| crystal | symmetry | system | method | result |
|---|---|---|---|---|
| Ti3O(0001)/GaSb(111)B, fit 2 | - | - | r²SCAN+rVV10 | shortest distance across the interface 2.70 angstrom; interface dipole potential step ΔV -0.316 eV |
| rhombohedral Sr2TeS | R-3m, No. 166 | holes | r²SCAN+SOC | thermoelectric power at 900 K and a carrier density of 1e+18 cm⁻³ 595 μV K⁻¹; thermoelectric power at 900 K and a carrier density of 1e+19 cm⁻³ 399 μV K⁻¹; thermoelectric power at 900 K and a carrier density of 1e+20 cm⁻³ 217 μV K⁻¹; thermoelectric power at 900 K and a carrier density of 1e+21 cm⁻³ 98 μV K⁻¹ |
| monoclinic CsCmW2O8 | C2/c, No. 15 | - | r2SCAN | average partial charge on cesium by Bader partitioning 0.88 e; average Bader charge of Cm 2.25 e; average partial charge on tungsten by Bader partitioning 3.07 e; average partial charge on oxygen by Bader partitioning -1.16 e |
| triclinic C16H13F6N5O | P1, No. 1 | - | r²SCAN+rVV10 | formation energy relative to the convex hull 314 meV per atom; crystal binding energy relative to isolated atoms 4.92 eV/atom; ρ 1.77 g/cm3 |